Calculated properties

Task: estimate the DFT (r2SCAN) result for InAl3N3As (P3m1).
Answer: volumetric mass density 4.544 g/cm3, mean NN distance 1.997 Å, lattice parameter a 3.401 Å, cell length c 11.41 Å and mean distance d_avg of the 4 nearest atoms from the N site 2.039 Å

Task: estimate the HSE06+SOC result for holes in IrSbP (P21/c).
Answer: maximum power factor per unit relaxation time (PF/τ) for Seebeck magnitudes ≥ 100 μV/K at 300 K 16 ×10¹⁰ W/(m K² s)